DFT results

According to r²SCAN, LiInSn5 (space group I-4m2) has a crystal density of 5.44 g/cc, a cohesive energy per atom of 2.99 eV per atom and a DOS(E$_{F}$) of 0.06 per eV per atom. At the r²SCAN+rVV10 level, Rh$_{2}$KPS (space group Pnma) shows a crystal density of 5.25 g/cc, an E$_{compound}$ − E$_{competing}$ phases of 245 meV/atom, a cohesive energy per atom of 4.57 eV per atom and a DOS(E$_{F}$) of 0.53 per eV per atom. At the r²SCAN level, V2H (space group I41/amd) shows a crystal density of 6.00 g/cc, an E$_{compound}$ − E$_{competing}$ phases of 9 meV/atom, a cohesive energy per atom of 4.07 eV per atom and a DOS(E$_{F}$) of 0.71 per eV per atom. At the r²SCAN level, Na2Rh2F13 (space group P1) shows a crystal density of 3.31 g/cc, an E$_{compound}$ − E$_{competing}$ phases of 30 meV/atom, a cohesive energy per atom of 3.29 eV per atom and a DOS(E$_{F}$) of 0.44 per eV per atom. At the r²SCAN level, WTlO$_{2}$F$_{3}$ (space group P2$_{1}$) shows a crystal density of 6.86 g/cc and a cohesive energy per atom of 5.09 eV per atom. At the r²SCAN level, Ti$_{2}$Sr$_{4}$Sb$_{2}$O$_{11}$ (space group I4/m) shows a crystal density of 5.59 g/cc and a cohesive energy per atom of 5.58 eV per atom. According to r²SCAN, TiThGeO$_{6}$ (space group Cm) has a crystal density of 6.53 g/cc, an E$_{compound}$ − E$_{competing}$ phases of 40 meV/atom and a cohesive energy per atom of 6.56 eV per atom. At the r²SCAN level, SrB$_{2}$C$_{6}$ (space group P6/mmm) shows a crystal density of 2.68 g/cc, an E$_{compound}$ − E$_{competing}$ phases of 6 meV/atom, a cohesive energy per atom of 6.88 eV per atom and a DOS(E$_{F}$) of 0.02 per eV per atom.